DFT results

| formula | space group | case | method | remark | result |
|---|---|---|---|---|---|
| cubic CuIn4 | Im-3m, no. 229 | - | r²SCAN | - | density 7.17 g/cm³; cohesive energy 2.66 eV/atom; states at Fermi level 0.408 per eV per atom |
| cubic CeNiGe | F-43m, no. 216 | - | r²SCAN | - | energy above competing phases 67 meV/atom |
| AlB2-type niobium diboride | - | - | GGA-PBE | - | resistivity times mean free path, ρλ (in the basal plane) 6.204 10⁻¹⁶ Ω m²; resistivity times mean free path, ρλ (along c) 6.047 10⁻¹⁶ Ω m² |
| GaAs, doped with 10^17.3 cm⁻³ Cd, grown at 1000 °C with anion share 0 | - | - | VASP (PBEsol with hybrid band edges) | - | log10 of the holes per cm³ 17.33; acceptor level 0.0272 eV; supersaturation -0.533 eV |
| rhombohedral RbLuO2 | R-3m, no. 166 | - | HSE | - | computed least direct gap 5.16 eV |
| V3Tc2F15 | P1 | - | r2SCAN+U | - | largest atomic moment 2.10 μB; magnetisation 0.09 T; lead of parallel spins over the best other order -74.7 meV per magnetic atom |
| Ni2GaAl2Si | P-4m2 | - | r²SCAN | - | density 5.23 g/cm³; energy above competing phases 40 meV/atom; cohesive energy 4.46 eV/atom; states at Fermi level 0.35 per eV per atom |
| GaAlP2 | P3m1 | +2% biaxial strain in the (0001) plane | PET-OMat-S+D3(BJ) (machine-learned potential) | - | energy relative to the unstrained cell 9.548 meV/atom; mean in-plane stress, positive in tension 3.683 GPa |
| orthorhombic Ti2HfSiS8 | Pmma, no. 51 | superlattice with 2/2 periodicity | PW91 | doubtful: it includes the strain energy of another functional's geometry | formation energy -1.11 eV/atom |
| trigonal Ir2CuAl | P3m1, no. 156 | - | r²SCAN | - | elastic Debye temperature 400.2 K |
| Cs2Ti3O7 | P-421m | - | HSE | - | computed band gap 5.57 eV |
| Mn3Ir | - | (0001) slab, approximately 8 Å thick, with Mg on the outermost Mn sites | DFT-LDA | - | computed band gap 0.00 eV |
| rhombohedral PbMgSe2 | R-3m, no. 166 | - | HSE06@PBE | - | computed band gap 1.15 eV |
| rhombohedral ScI3 (scandium(III) iodide) | R-3, no. 148 | - | HSE | - | computed least direct gap 3.29 eV |
| cubic ordered Zr0.25Ti0.75N | Pm-3m, no. 221 | - | GGA-PBE | - | volume 10.3 Å³/atom |
| rhombohedral Sb | R-3m | +1% biaxial strain in the (10-10) plane | r²SCAN | doubtful | density of states within about 0.2 eV of the Fermi level 0.058 states/eV per atom; Drude plasma energy (mean over directions) 1.760 eV |